Computed values

Zr replacing In in monoclinic In2CaF8 (C2/m) (optimal growth conditions for forming the defect) was studied in r2SCAN with HSE06 band edges (remark: further charges may be stable), where its formation energy (charge +1, Fermi level at VBM) equals -5.03 eV, its formation energy (charge 0, Fermi level at VBM) equals 0.47 eV and its formation energy (charge -1, Fermi level at VBM) equals 7.78 eV.
Within r2SCAN with HSE06 band edges, Al replacing Ge in orthorhombic Mg2GeO4 (magnesium orthogermanate) (Imma) (optimal growth conditions for forming the defect) (remark: further charges may be stable) is found to have a formation energy (charge 0, Fermi level at VBM) of 1.43 eV and a formation energy (charge -1, Fermi level at VBM) of 3.22 eV.
Within r2SCAN with HSE06 band edges, N replacing O in triclinic Pr5Si2O17Se3F (P-1) (Wyckoff 2i, x = 0.36, y = 0.67, z = 0.09, growth conditions giving the defect its lowest formation energy) is found to have a formation energy (charge +1, Fermi level at VBM) of 2.24 eV, a formation energy (charge 0, Fermi level at VBM) of 3.93 eV and a formation energy (charge -1, Fermi level at VBM) of 5.92 eV.
A vacant Ba site in tetragonal Ba3SiO5 (tribarium silicate) (I4/mcm) (Wyckoff position 8h (0.18, 0.68, 0), at the chemical potential limit most favourable to the defect) was studied in r2SCAN with HSE06 band edges (remark: further charges may be stable), where its formation energy (charge -1, Fermi level at VBM) equals 3.08 eV and its formation energy (charge -2, Fermi level at VBM) equals 4.28 eV.
N replacing O in tetragonal Hf3Ba4O10 (I4/mmm) (growth environment most conducive to this defect, lattice site 4c (0, 0.5, 0)) was studied in r2SCAN with HSE06 band edges, where its formation energy (charge 0, Fermi level at VBM) equals 1.75 eV and its formation energy (charge -1, Fermi level at VBM) equals 3.83 eV.
A Sn self-interstitial in monoclinic AgSnO5P (C2/c) (chemical potentials set by the host's decomposition products) was studied in r2SCAN with HSE06 band edges (remark: further charges may be stable), where its formation energy (charge +2, Fermi level at VBM) equals 2.13 eV, its formation energy (charge +1, Fermi level at VBM) equals 4.70 eV and its formation energy (charge 0, Fermi level at VBM) equals 6.49 eV.
Within r2SCAN+rVV10 with HSE06 band edges, a vacant Se site in orthorhombic Ga5As3Se3 (Pmm2) (Wyckoff position 1b at (0, 0.5, 0.76), most favourable chemical potential limit for the defect) is found to have a formation energy (charge +2, Fermi level at VBM) of 1.31 eV, a formation energy (charge +1, Fermi level at VBM) of 1.53 eV, a formation energy (charge 0, Fermi level at VBM) of 1.12 eV, a formation energy (charge -1, Fermi level at VBM) of 2.24 eV and a formation energy (charge -2, Fermi level at VBM) of 3.76 eV.
Li replacing Sr in rhombohedral ordered Sr0.5Ca0.5F2 (R-3m) (optimal growth conditions for forming the defect) was studied in r2SCAN with HSE06 band edges (remark: further charges may be stable), where its formation energy (charge 0, Fermi level at VBM) equals 0.74 eV and its formation energy (charge -1, Fermi level at VBM) equals 3.75 eV.
Within r2SCAN+rVV10 with HSE06 band edges, interstitial H in HgZn3Se4 (Pmn21) (in the growth that favours it most) is found to have a formation energy (charge +1, Fermi level at VBM) of 0.72 eV and a formation energy (charge -1, Fermi level at VBM) of 3.63 eV.
A Mo antisite on the Al site in orthorhombic aluminium molybdate (optimal growth conditions for forming the defect) was studied in r2SCAN with HSE06 band edges, where its formation energy (charge -3, Fermi level at VBM) equals 16.66 eV.
Within r2SCAN with HSE06 band edges, a Cs antisite on the Na site in orthorhombic TiNaCsO3 (Cmcm) (optimal growth conditions for forming the defect) is found to have a formation energy (charge 0, Fermi level at VBM) of 1.65 eV.
Within r2SCAN with HSE06 band edges, a vacant O site in LaSiBO5 stillwellite (P31) (3a site (-0.05, 0.95, 0.45), most favorable growth conditions for the defect) (remark: further charges may be stable) is found to have a formation energy (charge +2, Fermi level at VBM) of -6.28 eV, a formation energy (charge +1, Fermi level at VBM) of -1.67 eV and a formation energy (charge 0, Fermi level at VBM) of 1.51 eV.
Within r2SCAN with HSE06 band edges, Pr on Sr's site in Sr2ZnO3 (Pnma) (site 4c at 0.09 0.25 0.22, in the growth that favours it most) is found to have a formation energy (charge +1, Fermi level at VBM) of -2.70 eV and a formation energy (charge 0, Fermi level at VBM) of 1.57 eV.
Within r2SCAN with HSE06 band edges, a vacant Si site in thortveitite (scandium pyrosilicate) (C2/m) (optimal growth conditions for forming the defect) (remark: further charges may be stable) is found to have a formation energy (charge -4, Fermi level at VBM) of 18.98 eV.
Within r2SCAN with HSE06 band edges, a Ge self-interstitial in cubic Bi12GeO20 (I23) (optimal growth conditions for forming the defect) is found to have a formation energy (charge +4, Fermi level at VBM) of -4.61 eV, a formation energy (charge +3, Fermi level at VBM) of -2.88 eV, a formation energy (charge +2, Fermi level at VBM) of -1.88 eV, a formation energy (charge +1, Fermi level at VBM) of 1.62 eV, a formation energy (charge 0, Fermi level at VBM) of 4.55 eV and a formation energy (charge -1, Fermi level at VBM) of 8.20 eV.
Within r2SCAN with HSE06 band edges, Ce replacing Ga in rhombohedral GaF3 (gallium(III) fluoride) (R-3c) (optimal growth conditions for forming the defect) is found to have a formation energy (charge +1, Fermi level at VBM) of -3.17 eV and a formation energy (charge 0, Fermi level at VBM) of 1.66 eV.
Interstitial Si in α-Si3N4 (P31c) (in the growth that favours it most) was studied in r2SCAN with HSE06 band edges, where its formation energy (charge -2, Fermi level at VBM) equals 14.82 eV, its formation energy (charge -3, Fermi level at VBM) equals 21.02 eV and its formation energy (charge -4, Fermi level at VBM) equals 27.04 eV.
Within r2SCAN+rVV10 with HSE06 band edges, Pm replacing Y in monoclinic YSbS3 (P21/m) (optimal growth conditions for forming the defect) is found to have a formation energy (charge +2, Fermi level at VBM) of 0.83 eV and a formation energy (charge 0, Fermi level at VBM) of 0.13 eV.
Within r2SCAN+rVV10 with HSE06 band edges, F replacing O in orthorhombic C19H20O (Cmc21) (chemical potentials set by the host's decomposition products) is found to have a formation energy (charge +1, Fermi level at VBM) of 0.54 eV, a formation energy (charge 0, Fermi level at VBM) of 1.43 eV and a formation energy (charge -1, Fermi level at VBM) of 5.81 eV.
Within r2SCAN+rVV10 with HSE06 band edges, interstitial H in monoclinic V2O9Se2 (P21/c) (optimal growth conditions for forming the defect) (remark: further charges may be stable) is found to have a formation energy (charge +1, Fermi level at VBM) of -1.90 eV and a formation energy (charge 0, Fermi level at VBM) of 0.50 eV.
Within r2SCAN with HSE06 band edges, Cl on O's site in Hg2(AsO4)F (C2/c) (site 8f at 0.14 0.3 0.36, in equilibrium with the phases into which the crystal would decompose) is found to have a formation energy (charge 0, Fermi level at VBM) of 2.10 eV and a formation energy (charge -1, Fermi level at VBM) of 4.90 eV.
Within r2SCAN with HSE06 band edges, K replacing Ba in rhombohedral Ba2MgB2O6 (R-3m) (optimal growth conditions for forming the defect) (remark: further charges may be stable) is found to have a formation energy (charge 0, Fermi level at VBM) of 1.05 eV and a formation energy (charge -1, Fermi level at VBM) of 1.99 eV.
A H self-interstitial in rhombohedral K2SnN6H12 (R-3) (chemical potentials set by the host's decomposition products) was studied in r2SCAN with HSE06 band edges, where its formation energy (charge -1, Fermi level at VBM) equals 4.62 eV.
Pm replacing Bi in tetragonal Bi2ErO4Cl (P4/mmm) (optimal growth conditions for forming the defect) was studied in r2SCAN with HSE06 band edges, where its formation energy (charge 0, Fermi level at VBM) equals 0.10 eV.
Sn replacing Bi in monoclinic Mo5Bi14O36 (C2) (growth environment most conducive to this defect, lattice site 4c (0.24, 0.0, 0.81)) was studied in r2SCAN with HSE06 band edges, where its formation energy (charge 0, Fermi level at VBM) equals 1.85 eV and its formation energy (charge -1, Fermi level at VBM) equals 3.49 eV.
Within r2SCAN+rVV10 with HSE06 band edges, a Te antisite on the Zn site in cubic ordered Cd0.75Zn0.25Te (P-43m) (optimal growth conditions for forming the defect) is found to have a formation energy (charge -3, Fermi level at VBM) of 6.35 eV.
Interstitial H in cubic ordered Cu3Ta0.5Nb0.5Se4 (F-43m) (optimal growth conditions for forming the defect) was studied in r2SCAN with HSE06 band edges, where its formation energy (charge +1, Fermi level at VBM) equals 1.13 eV, its formation energy (charge 0, Fermi level at VBM) equals 2.07 eV and its formation energy (charge -1, Fermi level at VBM) equals 3.53 eV.
Pm replacing Bi in orthorhombic GaBi3S6 (Cmc21) (Wyckoff position 8b at (0.19, 0.4, 0.07), most favourable chemical potential limit for the defect) was studied in r2SCAN+rVV10 with HSE06 band edges (remark: further charges may be stable; Its formation energy is below zero at every Fermi level, so either the crystal takes up this defect in bulk, or a competing phase that would limit it isn't listed), where its formation energy (charge +4, Fermi level at VBM) equals -1.50 eV, its formation energy (charge +3, Fermi level at VBM) equals -1.97 eV, its formation energy (charge +2, Fermi level at VBM) equals -1.60 eV and its formation energy (charge 0, Fermi level at VBM) equals -0.16 eV.
Within r2SCAN with HSE06 band edges, interstitial H in tetragonal Sr2GaTaO6 (strontium gallium tantalate) (I4/m) (optimal growth conditions for forming the defect) (remark: further charges may be stable) is found to have a formation energy (charge +1, Fermi level at VBM) of -1.28 eV and a formation energy (charge -1, Fermi level at VBM) of 6.66 eV.
Within r2SCAN with HSE06 band edges, Sb replacing Sn in monoclinic Sn3Zn3Cu6Se4S8 (Cm) (2a site (0.0, 0, 0.51), most favorable growth conditions for the defect) is found to have a formation energy (charge +1, Fermi level at VBM) of 0.39 eV, a formation energy (charge 0, Fermi level at VBM) of 0.91 eV and a formation energy (charge -1, Fermi level at VBM) of 1.84 eV.
N replacing S in tetragonal Ti2Nd2O5S2 (I4/mmm) (optimal growth conditions for forming the defect) was studied in r2SCAN with HSE06 band edges (remark: further charges may be stable), where its formation energy (charge 0, Fermi level at VBM) equals 3.34 eV and its formation energy (charge -1, Fermi level at VBM) equals 3.55 eV.
Within r2SCAN+rVV10 with HSE06 band edges, a vacant Bi site in trigonal Bi4Mg5Ba (P-3m1) (Wyckoff position 2d (1/3, 2/3, 0.4), most favorable growth conditions for the defect) is found to have a formation energy (charge -3, Fermi level at VBM) of 4.62 eV.